DFT results

1. TlCoCl$_3$ (space group Pm$\bar{3}$m, no. 221), element: Co: r2SCAN+U+V (U and V by linear response) largest atomic magnetic moment from r²SCAN+U+V 2.73 μ_B
2. AgFe$_2$OF$_5$ (space group Imm2, no. 44), element: Fe: r2SCAN+U+V (U and V by linear response) largest atomic magnetic moment from r²SCAN+U+V 3.89 μ_B
3. MnNbI4 (space group P-3m1), element: Nb: r2SCAN+U+V (U and V by linear response) largest atomic magnetic moment from r²SCAN+U+V 4.67 μ_B
4. Al$_2$Cr$_2$S$_5$ (space group P1, no. 1), element: Cr: r2SCAN+U+V (U and V by linear response) largest atomic magnetic moment from r²SCAN+U+V 3.51 μ_B
5. K$_2$CoPdF$_6$ (space group P4/mmm, no. 123), element: Pd: r2SCAN+U+V (U and V by linear response) largest atomic magnetic moment from r²SCAN+U+V 2.63 μ_B
6. Cs2KNiF6 (space group I4/mmm), element: Ni: r2SCAN+U+V (U and V by linear response) largest atomic magnetic moment from r²SCAN+U+V 0.92 μ_B